First-principles data

Nb2Pt5Al (Pmmm) by PBEsol -> volume of the conventional unit cell 123.0 Å³, number of atoms in the cell 8